formula & symmetry & case & method & theoretical band gap [eV] & measured \\
\hline
CaZn2AsP & P3m1 & - & DD-RSH-CAM with spin-orbit coupling & 1.35 & - \\
monoclinic AlGaLi$_{2}$O$_{4}$ & P2$_{1}$ & - & HSE06 & 5.99 & - \\
zinc-blende ZnS & F-43m & +3% uniaxial strain along [001] & HSE06@PBE & 3.30 & unstrained ZnS (β, F-43m): band gap 3.6 eV (0 K) \\
tetragonal MoTaN & P4/nmm & - & r2SCAN & 0.00 & - \\
PtCu & P-6m2 & - & PBEsol+SOC & 0.00 & - \\
monoclinic AuCuCs$_{2}$S$_{2}$ & C2/m & - & r2SCAN & 1.90 & - \\
orthorhombic Cs$_{2}$SiAs$_{2}$ & Ibam & - & GW (G₀W₀@r2SCAN) & 2.26 & - \\
trigonal OsK$_{2}$F$_{6}$ & P$\bar{3}$m1 & - & r2SCAN+rVV10 & 0.73 & - \\
CdTeMoO6 & P-421m & - & LDA & 2.90 & band gap 3.59 eV (tetragonal) \\
tetragonal Pb$_{2}$RbF$_{5}$ & I4/mcm & - & HSE06 & 5.23 & - \\
rock-salt CsF & Fm-3m & - & DD-r2SCANH with spin-orbit coupling & 10.11 & band gap 9.9 eV (rocksalt) \\
tetragonal MgCaS$_{2}$ & P4/mmm & - & PBEsol+D3 & 2.14 & - \\